FeCoPd2 (I-4m2) / AM05 (remark: another spin order may be lower) / magnetic moment per formula unit: 5.43 μB
BeCoF5 (C2/c) / r2SCAN+U / magnetic moment: 0.00 μB per formula unit
VCrTlI6 (P312, #149) / LDA+U+SOC (remark: another spin order may be lower) / magnetic moment: 6.02 μB/formula unit
LaSi2P6 (Cmc21, #36) / r2SCAN+rVV10 / net magnetic moment: 0.00 μB per formula unit